First-principles data

GGA-PBEsol gives Ti3NbAl4 [Pm] a volume of the unit cell of 127.8 Å³ and a number of atoms in the cell of 8.
r²SCAN gives V4C3H [R-3m] a unit cell volume (hexagonal axes) of 207.4 Å³ and a number of formula units Z of 3.
r²SCAN predicts that Al2PAs [R3m] has a cell volume (hexagonal axes) of 259.7 Å³ and a number of formula units Z of 3.
r²SCAN gives CoFeSi [P-62m] a conventional cell volume of 102.3 Å³ and a number of formula units Z of 3.
HSE predicts that Li3PSe4 (lithium tetraselenophosphate) [I-42m] has a unit cell volume (Z = 2) of 367.2 Å³ and a volume per atom of 22.95 Å³.
GGA-PBE predicts that Cr2Cu2C [P4/mmm] (remark: not the ground state; doubtful) has a unit cell volume (5 atoms) of 60.05 Å³ and a volume per atom of 12.01 Å³.
GGA-PBEsol predicts that AlNbO4 (aluminum orthoniobate) [I-4m2] has a unit cell volume (Z = 2) of 136.6 Å³.
GGA-PBEsol predicts that Co2Ni4Pt3 [C2/m] has a unit cell volume of 221.5 Å³, a number of atoms in the cell of 18 and a volume per atom of 12.30 Å³.
HSE gives Ge3Te2O12 [P213] a volume of the unit cell of 1013 Å³ and a number of formula units Z of 4.
r²SCAN predicts that CSi3V2Zr3 [P6_3/mcm] has a unit cell volume (18 atoms) of 270.4 Å³.
r²SCAN gives Cs2GeTe4Zn [I-42m] a unit cell volume (16 atoms) of 606.5 Å³.
GGA-PBEsol gives AsGaInN [P3m1] a conventional cell volume of 75.19 Å³ and a number of atoms in the cell of 4.